First-principles data

According to r2SCAN+rVV10, amorphous Hf$_{18.4}$Zr$_{12.5}$Al$_{5.9}$O$_{48.7}$N$_{14.6}$ (remark: a learned potential made the glass) has a vibrational entropy at 300 K of 2.27 k_B per atom and a zero-point energy of 71.1 meV/atom. According to r2SCAN, AuAgPt (space group C2/m) has an E$_{hull}$ of 42 meV/atom, an E$_{coh}$ of 4.01 eV/atom, a DOS(E$_{F}$) of 0.40 per eV per atom, a γ$_{band}$ of 2.82 mJ/(mol K²), a density of 16.69 g/cm^3 and a formation energy with SOC of -0.016 eV/atom. According to PBEsol+DMFT, CdI2-type VTe$_{2}$ has an electronic specific heat coefficient of 18.090 mJ/(mol K²). At the r2SCAN level, LaCo4P12 (space group Im-3) shows an E$_{hull}$ of 103 meV/atom, an E$_{coh}$ of 4.30 eV/atom, a DOS(E$_{F}$) of 0.51 per eV per atom, a γ$_{band}$ of 20.2 mJ/(mol K²) and a density of 5.22 g/cm^3. According to PBEsol+DMFT, RuAg2Cu3 (space group P3m1) (-1.2% biaxial strain in the (0001) plane) has an electronic specific heat coefficient of 13.350 mJ/(mol K²). According to r2SCAN, Ag3Sn with Zn on 7 of 18 Ag sites and Ga on 1 of 6 Sn sites (remark: it fails the test of stability) has an excess volume relative to the pure elements of -1.84 %, a heat of formation (ΔH$_{form}$) of 0.0525 eV/atom and an E$_{hull}$ (compound itself excluded from the hull) of 0.075 eV/atom. At the r2SCAN, harmonic, at constant volume level, K2Mg3S4 (space group P2/c) shows a constant-volume heat capacity at 298 K (r2SCAN, harmonic approximation) of 203.4 J/(mol K). At the r2SCAN level, OsNd$_{2}$NaO$_{6}$ (space group P2$_{1}$/c) shows a S$_{vib}$ at 50 K of 18 J/(mol K), a S$_{vib}$ at 100 K of 60 J/(mol K), a S$_{vib}$ at 200 K of 146 J/(mol K), a S$_{vib}$ at 298 K of 219 J/(mol K), a S$_{vib}$ at 600 K of 372 J/(mol K) and a S$_{vib}$ at 1000 K of 495 J/(mol K). According to r2SCAN, harmonic, Li7O2BrCl2 (space group I4/mmm) has a ratio of the frequencies just above and just below the lowest phonon gap in r2SCAN (1 for a gapless spectrum) of 1, a r2SCAN zero-point vibrational energy of 53.0 meV/atom and a vibrational contribution to the entropy at 298 K using the r²SCAN functional of 286 J/(mol K). At the r2SCAN, quasi-harmonic to first order, at constant pressure, with the electrons' part, if any level, LaLuTiO5 (space group Pnma) shows a C$_{p}$(300 K) from r2SCAN of 159.2 J/(mol K). At the PBEsol level, NiTaSi$_{4}$ (space group R-3m) shows a 298.15 K entropy of 150.12 J/(mol K). At the r2SCAN+rVV10 level, C$_{6}$H$_{4}$HgN$_{4}$S$_{2}$ (space group C2/c) shows a constant-volume heat capacity at 50 K of 75 J/(mol K), a constant-volume heat capacity at 100 K of 128 J/(mol K), a constant-volume heat capacity at 200 K of 180 J/(mol K), a constant-volume heat capacity at 298 K of 219 J/(mol K), a constant-volume heat capacity at 600 K of 304 J/(mol K) and a constant-volume heat capacity at 1000 K of 357 J/(mol K). According to r2SCAN, BaLaZn4 (space group P6/mmm) has an E$_{hull}$ of 3 meV/atom, an E$_{coh}$ of 2.29 eV/atom, a DOS(E$_{F}$) of 0.96 per eV per atom, a γ$_{band}$ of 13.56 mJ/(mol K²) and a density of 5.86 g/cm^3. According to r2SCAN, Sn$_{3}$Rh$_{2}$Hf$_{3}$ (space group P-62m) has an E$_{hull}$ of 63 meV/atom, an E$_{coh}$ of 5.58 eV/atom, a DOS(E$_{F}$) of 0.47 per eV per atom, a γ$_{band}$ of 8.88 mJ/(mol K²), a density of 11.53 g/cm^3 and a formation energy with SOC of -0.615 eV/atom. At the r2SCAN level, AuPt$_{2}$Sr$_{6}$ (space group P-31m) shows an E$_{hull}$ of 18 meV/atom, an E$_{coh}$ of 3.50 eV/atom, a DOS(E$_{F}$) of 0.48 per eV per atom, a γ$_{band}$ of 10.26 mJ/(mol K²), a density of 5.28 g/cm^3 and a formation energy with SOC of -0.627 eV/atom. At the r2SCAN level, InZn$_{2}$Ca$_{3}$ (space group Cmmm) shows an E$_{hull}$ of 45 meV/atom, an E$_{coh}$ of 2.28 eV/atom, a DOS(E$_{F}$) of 0.55 per eV per atom, a γ$_{band}$ of 7.74 mJ/(mol K²) and a density of 3.93 g/cm^3. According to PBEsol+DMFT, CaScNi2Al4 (space group Amm2) has an electronic specific heat coefficient of 10.040 mJ/(mol K²). According to r2SCAN+rVV10, amorphous silicon calcium oxide (Si$_{0.71}$Ca$_{0.29}$O$_{1.71}$) (remark: a learned potential made the glass) has a vibrational entropy at 300 K of 1.94 k_B per atom and a zero-point energy of 93.7 meV/atom. At the r2SCAN level, SnAsO$_{4}$F (space group Pnma) shows a constant-volume heat capacity at 50 K of 24.5 J/(mol K), a constant-volume heat capacity at 100 K of 59.5 J/(mol K), a constant-volume heat capacity at 200 K of 104.3 J/(mol K), a constant-volume heat capacity at 298 K of 128.8 J/(mol K), a constant-volume heat capacity at 600 K of 158.2 J/(mol K) and a constant-volume heat capacity at 1000 K of 168.0 J/(mol K). According to PET-MAD, harmonic, at constant volume, on a structure that the potential relaxed and DFT didn't, MgSi$_{5}$ (space group P31m) has a lattice specific heat C$_{v}$ at 298 K (harmonic phonons, ML potential) of 123.6 J/(mol K). At the r2SCAN+rVV10 level, amorphous Ge20In20Te60 (remark: a learned potential made the glass) shows a vibrational entropy at 300 K of 5.71 k_B per atom and a zero-point energy of 19.3 meV/atom. According to PBEsol+DMFT, Nb$_{3}$ScC$_{2}$P$_{2}$ (space group P3m1) has an electronic specific heat coefficient of 4.824 mJ/(mol K²). According to r2SCAN+rVV10, amorphous ITO (In:Sn = 73:27) (remark: a learned potential made the glass) has a vibrational entropy at 300 K of 2.62 k_B per atom and a zero-point energy of 62.4 meV/atom. At the PBEsol+DMFT level, TaMoSi2C4 (space group P3m1) shows an electronic specific heat coefficient of 7.464 mJ/(mol K²). At the r2SCAN level, Cu$_{4}$CaAs$_{3}$ (space group P4/mmm) shows an E$_{hull}$ of 18 meV/atom, an E$_{coh}$ of 3.64 eV/atom, a DOS(E$_{F}$) of 0.26 per eV per atom, a γ$_{band}$ of 4.96 mJ/(mol K²) and a density of 6.46 g/cm^3. According to r2SCAN, quasi-harmonic to first order, at constant pressure, with the electrons' part, if any, GaFe$_{6}$ (space group R-3m) has a C$_{p}$(300 K) from r2SCAN of 165.2 J/(mol K). According to r2SCAN, ordered Hg$_{0.5}$Cd$_{0.5}$Se$_{0.25}$Te$_{0.75}$ (space group Fmm2) has a lowest Γ-point phonon frequency excluding acoustic modes (imaginary reported as negative) of 20.78 cm^-1, an average linear thermal expansion coefficient at 300 K of 5.510 ppm/°C, a Grüneisen parameter at 300 K of 0.589, a C$_{P}$(T = 300 K) of 48.92 J/(mol K) and a 298.15 K entropy of 100.24 J/(mol K). According to r2SCAN, harmonic, AlGaLa (space group P6/mmm) has a ratio of the frequencies just above and just below the lowest phonon gap in r2SCAN (1 for a gapless spectrum) of 1, a r2SCAN zero-point vibrational energy of 29.0 meV/atom and a vibrational contribution to the entropy at 298 K using the r²SCAN functional of 110.7 J/(mol K). At the r2SCAN level, Y$_{3}$SbO$_{7}$ (space group P-1) shows a S$_{vib}$ at 50 K of 11 J/(mol K), a S$_{vib}$ at 100 K of 47 J/(mol K), a S$_{vib}$ at 200 K of 135 J/(mol K), a S$_{vib}$ at 298 K of 212 J/(mol K), a S$_{vib}$ at 600 K of 378 J/(mol K) and a S$_{vib}$ at 1000 K of 513 J/(mol K). According to r2SCAN, Al$_{3}$ZnSr$_{3}$ (space group C2/m) has an E$_{hull}$ of 43 meV/atom, an E$_{coh}$ of 2.75 eV/atom, a DOS(E$_{F}$) of 0.50 per eV per atom, a γ$_{band}$ of 8.19 mJ/(mol K²) and a density of 3.31 g/cm^3. At the PBEsol+DMFT level, cubic MoPbO$_{3}$ shows an electronic specific heat coefficient of 8.170 mJ/(mol K²). At the r2SCAN level, AlZnPd$_{6}$ (space group P4/mmm) shows an E$_{hull}$ of 58 meV/atom, an E$_{coh}$ of 4.17 eV/atom, a DOS(E$_{F}$) of 0.88 per eV per atom, a γ$_{band}$ of 16.64 mJ/(mol K²) and a density of 10.45 g/cm^3.